Computed values

InKSe [Cmcm] was studied in r²SCAN+rVV10, where its nearest neighbours (In–Se) equals 2.74 Å and its nearest neighbours (K–Se) equals 3.31 Å.
Within r2SCAN, As3Mg2PSi2 [C2] (remark: signs depend on the cell's orientation) is found to have a piezoelectric strain coefficient (d34) of 2.9 pC/N and a piezoelectric strain coefficient (d36) of 0.4 pC/N.
SrV2O5 [Pmmn] was studied in r²SCAN+U, where its vibrational free energy (50 K) equals 71 meV/atom, its vibrational free energy (100 K) equals 70 meV/atom, its vibrational free energy (200 K) equals 61 meV/atom, its vibrational free energy (298 K) equals 45 meV/atom, its vibrational free energy (600 K) equals -38 meV/atom and its vibrational free energy (1000 K) equals -204 meV/atom.
The silicon vacancy in BaN8Si6 [Imm2] (crystallographic site 4d, (x, y, z) = (0, 0.37, 0.48)) was studied in r²SCAN with HSE06 band edges, where its unpaired electrons (charge -3) equals 1 and its unpaired electrons (charge -4) equals 0.00.